crystal & space group & system & theory & result \\
\hline
C28H28CuN2O8 & P-1 & - & r2SCAN+rVV10 & stiffness matrix element C$_{11}$ 14.2 GPa; stiffness matrix element C$_{12}$ 6.8 GPa; stiffness matrix element C$_{13}$ 8.6 GPa; stiffness matrix element C$_{22}$ 31.2 GPa; stiffness matrix element C$_{23}$ 7.2 GPa; stiffness matrix element C$_{33}$ 25.9 GPa \\
MnFeCo5 & P2/m & - & r²SCAN & total magnetic moment per atom 2.22 Bohr magnetons per atom \\
Ca1 La1 Pt4 Sn2 & P$\bar{6}$m2, hexagonal & neutral native Ca interstitial, 32-atom supercell, referenced to the pure elements & MACE-MPA-0 (machine-learned potential) & E$_{form}$ 0.01 eV \\
EuSn2P2 & R-3m & - & r2SCAN+rVV10 & total magnetic moment per atom 1.40 Bohr magnetons per atom \\
Ti$_3$Al$_{0.75}$Ga$_{0.25}$ & P6$_3$/mmc, hexagonal & random alloy & r²SCAN & average nearest-neighbor distance d(Ti–Al) 2.85 angstrom; average nearest-neighbor distance d(Ti–Ga) 2.84 angstrom \\
Ni8Rh2Zn & C2/m & - & r²SCAN & stiffness matrix element C$_{44}$ 137 GPa; stiffness matrix element C$_{55}$ 63.7 GPa; stiffness matrix element C$_{66}$ 134 GPa; stiffness matrix element C$_{15}$ -24.0 GPa; stiffness matrix element C$_{25}$ 1.8 GPa; stiffness matrix element C$_{35}$ 18.9 GPa \\
Cs1 H1 P1 S3 & Cm, monoclinic & - & r2SCAN+rVV10 & DOS effective mass m$_d$* of the conduction band 0.73 mₑ; effective density of states in the conduction band at 300 K 1.6e+19 per cm³; spacing of the two lowest CBs 0.77 eV; effective hole mass 1.4 mₑ; density of states effective mass of holes 2.3 mₑ; valence band effective density of states N$_v$ at 300 K 9e+19 per cm³ \\
V2GaC & P63/mmc & - & r²SCAN & density of states at the Fermi energy 0.58 per eV per atom \\
Bi1 Ga2 Sr1 & P2$_1$/m, monoclinic & - & r2SCAN+rVV10 & G 17.3 GPa; elastic modulus 45.3 GPa; Poisson's ratio σ 0.31; density ρ 6.84 g/cm^3; bulk modulus B 37.9 GPa; elastic anisotropy index Aᵁ 0.62 \\
As1 Ca1 Mg1 Sb1 Sr1 & Cmc2$_1$, orthorhombic & - & r2SCAN+rVV10 & volume 29.3 Å³ per atom \\
Ba2 O6 Pa1 Tl1 & C2/m, monoclinic & - & r²SCAN & E above hull 0.0 meV atom⁻¹; atomisation energy per atom 5.83 eV per atom; density ρ 8.04 g/cm^3; formation energy with SOC -2.869 eV per atom \\
C$_{12}$H$_9$CdN$_3$O$_4$ & P$\bar{1}$, triclinic & - & r2SCAN+rVV10 & formation enthalpy -0.30 eV per atom \\